Calculated properties

When the lanthanum bismuth selenide La8Bi5Se in I-4, No. 82 is calculated with r²SCAN+rVV10, the mean Bader atomic volume of lanthanum is 26.5 Å3, the mean Bader atomic volume of bismuth is 42.9 Å3 and the mean Bader atomic volume of selenium is 33.4 Å3.

We ran r²SCAN on the zirconium zinc germanide ZrZn2Ge2 in Cmcm, No. 63 and found that its per-atom electron population of the occupied Ge(4p) states is 3.0 and its germanium 4p band centre (filled states only, Fermi level at zero) is -3.71 eV.

When AuSn intermetallic in I4/mmm, No. 139 is calculated with r²SCAN (remark: elastically unstable), the elastic constant C11 is 74.5 GPa, the elastic constant C12 is 84.4 GPa, the elastic constant C13 is 49.9 GPa, the elastic constant C33 is 146 GPa, the elastic constant C44 is -5.6 GPa and the elastic constant C66 is 51.9 GPa.

We ran r²SCAN on Au5Sn2 intermetallic in C2/m, No. 12 and found that its G-modulus is 13 GPa and its Young's modulus is 37 GPa.

When the lanthanum nickel antimonide La6NiSb2 in P-62m, No. 189 is calculated with r²SCAN+rVV10, the d_NN(La–Ni) is 2.93 Å and the d_NN(La–Sb) is 3.36 Å.

When Y3Au4Al4 intermetallic in Immm, No. 71 is calculated with r²SCAN, the unscreened plasma energy of the conduction electrons is 4.18 eV, the minimum unscreened plasma energy over polarizations is 3.30 eV, the ħω of the lowest plasmon is 14.06 eV, the solar absorptance α_s (opaque) is 43 %, the daylight transmission at 10 nm thickness is 26 % and the width of the energy range where the principal components of Re ε differ in sign is 0.00 eV.

When chlorargyrite (silver chloride) is calculated with r²SCAN+rVV10, the enthalpy of formation is -0.67 eV atom⁻¹. As measured, it has a formation enthalpy of -127.1 kJ/mol (chlorargyrite, 298.15 K).

We ran r²SCAN on Ca2ZnAl6 intermetallic in C2/m, No. 12 and found that its unscreened plasma energy of the conduction electrons is 4.82 eV, its minimum unscreened plasma energy over polarizations is 4.15 eV, its ħω of the lowest plasmon is 13.45 eV, its plasmonic quality factor −ε_1/ε_2 at 633 nm is 0.36, its solar absorptance α_s (opaque) is 31 % and its daylight transmission at 10 nm thickness is 14 %.

We ran r²SCAN+rVV10 on the rubidium lead chloride Rb2Pb3Cl8 in C2/m, No. 12 and found that its distance to the convex hull is 73 meV atom⁻¹, its atomization energy per atom is 3.32 eV atom⁻¹, its theoretical density is 3.83 g/cc and its spin-orbit-corrected formation energy per atom is -1.599 eV atom⁻¹.

When Nb3W2Mo intermetallic in Cmmm, No. 65 is calculated with r²SCAN, the absorption cross section per particle volume (C_abs/V) for a small sphere immersed in water, 400 to 700 nm is 12 μm²/μm³ and the absorption cross section per particle volume (C_abs/V) for a small sphere immersed in water, 700 to 1350 nm is 3.9 μm²/μm³.

We ran r²SCAN+rVV10 on the rubidium scandium plutonium telluride Rb4Sc3PuTe8 in R-3m, No. 166 and found that its enthalpy of formation is -1.46 eV atom⁻¹.

We ran r²SCAN on ordered Hf1.5Zr0.5Zn in P4/mmm, No. 123 and found that its unscreened plasma energy of the conduction electrons is 3.46 eV, its minimum unscreened plasma energy over polarizations is 1.88 eV, its ħω of the lowest plasmon is 16.39 eV, its solar absorptance α_s (opaque) is 43 %, its daylight transmission at 10 nm thickness is 22 % and its width of the energy range where the principal components of Re ε differ in sign is 0.00 eV.